Computed values

As measured, NaCl (Fm-3m) has a formation enthalpy of -411 kJ/mol, or -2.13 eV/atom (298 K, bomb calorimetry). r2SCAN+D4 predicts that rock-salt NaCl has a heat of formation of -2.13 eV/atom.